Calculated properties

Ti5NbCo6 [Immm]
functional: r2SCAN
unit cell volume (Z = 2): 310.1 Å³

In2Al5As7 [I-4m2]
functional: SevenNet-l3i5 (machine-learned potential)
unit cell volume: 708.3 Å³
number of formula units Z: 2